Computed values

1. C3As4 (No. 215): r²SCAN unit cell volume (Z = 1) 95.20 Å³
2. Heusler Co2FeSi: vdW-DF unit cell volume 186.5 Å³, number of formula units Z 4
3. barium lead vanadium oxide Ba2PbV6O18 (No. 21): N12 unit cell volume (Z = 2) 826.6 Å³
4. lutetium tungsten oxide LuWO4 (No. 13): PET-OMat-S (machine-learned potential) unit cell volume 146.4 Å³, number of formula units Z 2
5. zinc-blende BeSe (No. 216): GFN1-xTB (tight binding) unit cell volume 136.1 Å³, number of formula units Z 4
6. yttrium scandium gallium nitride YSc2GaN4 (No. 123): PBE unit cell volume 96.83 Å³, number of formula units Z 1
7. Cs2AgCdCl5 (Cmc21): r²SCAN+rVV10 unit cell volume (Z = 4) 1109 Å³, volume per atom 30.80 Å³
8. manganese aluminum germanide MnAl6Ge2 (No. 189): WC unit cell volume (Z = 1) 143.1 Å³
9. beta-quartz GeO2: rigid-ion Morse (force field) unit cell volume (9 atoms) 153.8 Å³, volume per atom 17.09 Å³
10. nickel platinum silicide Ni3PtSi4 (No. 11): r²SCAN unit cell volume (16 atoms) 203.5 Å³
11. intermetallic Cs6TlPb8 (No. 148): r²SCAN+rVV10 unit cell volume (hexagonal axes) 2180 Å³, number of atoms in the cell 45
12. cadmium mercury zinc telluride Cd3HgZn4Te8 (No. 160): Stillinger-Weber (force field) unit cell volume (hexagonal axes) 1487 Å³, number of formula units Z 3
13. intermetallic LaAlSn (No. 187): LDA unit cell volume 75.78 Å³, number of atoms in the cell 3
14. half-Heusler ScNiSb (F-43m): LDA unit cell volume 211.8 Å³, number of atoms in the cell 12
15. rock-salt ScN (Fm-3m): PBEsol unit cell volume (Z = 4) 89.47 Å³
16. ordered Ta0.5Nb0.5Al2 (No. 3): PBEsol unit cell volume 293.3 Å³, number of atoms in the cell 18
17. manganese cobalt indium nitride MnCo2InN (No. 123): r²SCAN (remark: doubtful) unit cell volume (5 atoms) 59.20 Å³
18. LaYCu2S4 (P-3m1): LDA unit cell volume (Z = 1) 208.3 Å³, volume per atom 26.04 Å³
19. Heusler MnNi2Al: HISS (remark: doubtful) unit cell volume 199.2 Å³, number of formula units Z 4
20. strontium telluride SrTe3 (No. 113): AM05 unit cell volume 250.9 Å³, number of atoms in the cell 8, volume per atom 31.36 Å³
21. intermetallic MgRuGa (No. 47): MACE-MPA-0 (machine-learned potential) unit cell volume (3 atoms) 56.03 Å³, volume per atom 18.68 Å³
22. intermetallic Ti5Nb (No. 38): PBEsol unit cell volume 201.6 Å³, number of formula units Z 2, volume per atom 16.80 Å³
23. magnesium tin lead arsenide Mg2Sn3PbAs4 (No. 6): MACE-MPA-0 (machine-learned potential) unit cell volume (Z = 1) 252.8 Å³
24. Pt4TiSSe9 (P3m1): rVV10 unit cell volume 329.9 Å³, number of formula units Z 1
25. B1 RbF: BEEF-vdW unit cell volume 198.2 Å³, number of formula units Z 4, volume per atom 24.77 Å³
26. Zr3Te2S2Br4 (No. 10): r²SCAN unit cell volume (11 atoms) 343.6 Å³, volume per atom 31.24 Å³
27. 2H-CuAlO2 (No. 194): PBE unit cell volume 82.00 Å³, number of formula units Z 2
28. intermetallic Mg4La2NdPd4 (No. 71): PBEsol unit cell volume 483.8 Å³, number of formula units Z 2
29. RhCu2Al4 (Cmmm): HSE12s+SOC unit cell volume (14 atoms) 201.0 Å³
30. ThSi2-type YSi2: WC unit cell volume (Z = 4) 225.5 Å³
31. intermetallic Pd2Ga (No. 62): PET-OMat-S (machine-learned potential) unit cell volume (12 atoms) 180.4 Å³
32. intermetallic HfPdAgIn (No. 216): r²SCAN+rVV10 unit cell volume 287.0 Å³, number of atoms in the cell 16